Simulation summary

sodium chromium oxide (Na2Cr2O7) [P-31m]; PBE; volume of the conventional unit cell 195.4 Å³; number of formula units Z 1
Au-Cu-Sn compound AuCu5Sn6 [P-3m1]; r2SCAN; cell volume 232.0 Å³; number of atoms in the cell 12
GaPGeS [P3m1]; LDA; volume of the unit cell 83.33 Å³; number of formula units Z 1; volume per atom 20.83 Å³
Mg-Pt-Sn compound MgPtSn2 [P21/m]; r2SCAN; conventional cell volume 171.3 Å³; number of atoms in the cell 8; volume per atom 21.41 Å³
La-Mg-Ni compound LaMgNi4 [F-43m]; r2SCAN; unit-cell volume (Z = 4) 355.0 Å³; volume per atom 14.79 Å³
Mg4Zn2S4TeSe [Cm]; HSE06; conventional cell volume (24 atoms) 572.2 Å³
Mg-Nb-Ru-Ir compound MgNbRuIr [F-43m]; PBEsol; unit cell volume (Z = 4) 239.5 Å³
Hf5ZrO6 [P-6]; MACE-MPA-0 (machine-learned potential); unit cell volume 153.4 Å³; number of atoms in the cell 12
Sr3(BO3)2 [R-3c]; r2SCAN; unit cell volume (hexagonal axes) 889.7 Å³; number of formula units Z 6
B2PAs [Cm]; PBEsol; cell volume V 301.3 Å³; number of formula units Z 6
Sr-La-Au compound SrLa3Au2 [Pmc21]; r2SCAN; unit cell volume 376.4 Å³; number of atoms in the cell 12; volume per atom 31.37 Å³
chalcopyrite AgAlSe2; revPBE; volume of the unit cell 415.8 Å³; number of formula units Z 4
Sr2LuInTe4 [P2/m]; PET-OMat-S (machine-learned potential); unit cell volume (Z = 1) 281.6 Å³; volume per atom 35.20 Å³
Mg2YCAs [P4mm]; r2SCAN; unit-cell volume (5 atoms) 93.52 Å³
Pd-Al compound Pd3Al [I4/mcm]; PBEsol; unit cell volume 228.7 Å³; number of atoms in the cell 16; volume per atom 14.29 Å³
half-Heusler CaAuBi; r²SCAN+SOC; unit cell volume (12 atoms) 329.7 Å³; volume per atom 27.48 Å³